PET-OMat-S (machine-learned potential) gives Nb2 Zn1 (space group I4/mmm, tetragonal) an E_form of 0.04 eV per atom.